We ran DFT-PBEsol on Al2In2NAs3 [P-4m2] and found that its unit cell volume is 175.8 Å³ and its number of formula units Z is 1. We ran r²SCAN+rVV10 on SnAgScS3 [Cmc21] and found that its unit cell volume is 527.5 Å³ and its number of formula units Z is 4. When GeSi7 [Pm] is calculated with GFN1-xTB (tight binding), the unit cell volume (16 atoms) is 356.0 Å³. We ran r²SCAN+rVV10 on CoAu2(CN)8·8H2O [P-1] and found that its conventional cell volume is 504.4 Å³ and its number of formula units Z is 1. We ran r²SCAN+rVV10 on AlVO4 [R-3] and found that its unit cell volume (hexagonal axes) is 421.2 Å³ and its number of atoms in the cell is 36. When Be4P2S [R-3m] is calculated with r²SCAN+rVV10, the unit cell volume (hexagonal axes, Z = 3) is 295.7 Å³ and the volume per atom is 14.08 Å³. We ran DFT-PBE on AuCu3OS [R3m] (remark: doubtful) and found that its cell volume V (hexagonal axes, 18 atoms) is 316.5 Å³ and its volume per atom is 17.58 Å³. When NiAlW2 [Pmm2] is calculated with HISS, the cell volume V is 56.50 Å³ and the number of atoms in the cell is 4. We ran DFT-PBEsol on Fe2BaPAs [I4mm] and found that its conventional cell volume (Z = 2) is 182.2 Å³. When Al2HgPo4 [I-4] is calculated with GAM, the unit cell volume is 557.4 Å³ and the number of atoms in the cell is 14. We ran DFT-r2SCAN on AlFeNb6 [Pm-3] and found that its unit cell volume (8 atoms) is 135.8 Å³. When In2YNaBr6 [R3] is calculated with r²SCAN+rVV10+SOC, the unit-cell volume (hexagonal axes, Z = 3) is 995.2 Å³ and the volume per atom is 33.17 Å³.